Computed values

Li on Mg's site in MgCd2ZnO4 (space group Imma) was studied in r2SCAN with HSE06 band edges, where its acceptor ionization energy (−1/0) equals 0.03 eV and its (−1/0) thermodynamic transition level below the conduction band edge equals 1.89 eV.

Within vdW-DF2, BeMg$_{3}$S$_{4}$ (space group I-42m) is found to have an effective mass of electrons of 0.27 m0.

Within HSE06, YTiRuO6 (space group C2/m) (remark: without LO-TO splitting) is found to have a top zone-centre optical mode of 730 cm^-1.

Within r2SCAN, Fe$_{2}$Al$_{3}$Si (space group Fd-3m) is found to have a rigidity modulus of 94 GPa and a Young modulus of 229 GPa.